DFT results

Crystal	Space group	Functional	Remark	Formation energy [eV per atom]	observed
LiMoOsAl	F4̄3m	HSE06	-	-0.35	-
C₁₈H₁₆O₂	P2₁/c	r2SCAN	doubtful: it includes the strain energy of another functional's geometry	-0.16	-
YZrIn6	P4/mmm	r2SCAN	-	-0.41	-
CaTa₂O₆ (calcium metatantalate)	P4/mmm	HSE06	-	-3.11	-
Rb₂HgRuF₆	Fm3̄m	r2SCAN	-	-2.20	-
Cs₃Rb₂PuF₉	P3̄m1	r2SCAN	-	-3.24	-
FeCoGe₄	I4/mcm	r2SCAN	-	0.12	-
AgCoCr4Se8	F-43m	r2SCAN	-	-0.68	-
scheelite ErCrO₄	-	r²SCAN+U	-	-2.81	-
1T-molybdenum disulphide	P3̄m1	r²SCAN+D4	-	-0.70	MoS2 (P63/mmc): formation enthalpy -276.1 kJ/mol (single crystal, 298 K)
Hf₄InC₂	Cmcm	r2SCAN	-	-0.69	-
Zr₅PtGa₂	I4/mcm	r2SCAN	-	-0.63	-
MnFe₅Ga₆	Immm	r2SCAN	not the ground state; doubtful	-0.07	-
Ti₂NbSi₂	P4/mbm	rev-vdW-DF2	-	-0.76	-
Ag₃PuF₈	C2/m	r2SCAN	-	-2.35	-
MgAg₉Al₂	P4/mmm	r2SCAN	-	-0.06	-
Y2Sc2Ge2O	I4/mmm	r2SCAN	-	-1.65	-
SrTcO₃	Imma	r2SCAN	-	-2.43	-
Ti2Co2Pd2GaAl	P-4m2	HSE06	-	-0.79	-
HfV₃N₄	Pmm2	MACE-MPA-0 (machine-learned potential)	-	-1.17	-
TlInS2	R-3m	r2SCAN	-	-0.70	-
Np₂PON	P3m1	r2SCAN	-	-2.17	-
Zr₃NiIr₂Zn₂Al	Amm2	r2SCAN	-	-0.74	-
FrCdCl₃	Pm3̄m	PBEsol	-	-1.50	-